First-principles data

Ni₃Pt (space group I4/mmm) was studied in GGA-PBEsol, where its electrical resistivity along the a axis at room temperature equals 3.5 μΩ cm and its electrical resistivity along the c axis at room temperature equals 4.0 μΩ cm. Within r²SCAN+rVV10, Li₂O(111) (Fm3̄m)/LaAlO₃(0001) (R3̄c) is found to have an ideal work of separation of 0.856 J/m^2, a shortest nearest-neighbour distance across the interface of 1.88 Å and an interfacial dipole shift of -0.434 eV. Within r2SCAN meta-GGA, alpha-LiErO₂ is found to have a heat of formation of -3.23 eV/atom. Rb₃PaU₂S₆ (space group C2/m) was studied in r²SCAN+rVV10, where its density of states at the Fermi level equals 0.43 per eV per atom. Within r²SCAN+rVV10, the (001) face of Ba₁₉In₉N₉ (space group C2/m) (terminated by BaN₂ over In) is found to have an E_vac − EF of 2.34 eV. Within HSE06 hybrid DFT, the W 4f7/2 core level of monoclinic WO3 (space group P21/c) is found to have a core-level binding energy referenced to the VBM of 32.50 eV. SrCaAu2P2 (space group Imm2) was studied in PET-OMat-S (machine-learned potential), where its V/N equals 22.5 Å3/atom. Ti₃O₃N₂ (space group Cm) was studied in r2SCAN meta-GGA, where its modulus of rigidity equals 89.6 GPa, its Young's modulus equals 233 GPa, its lateral contraction ratio ν equals 0.30, its ρ equals 3.98 g/cm3, its bulk modulus under hydrostatic loading equals 195 GPa and its universal elastic anisotropy index equals 0.51.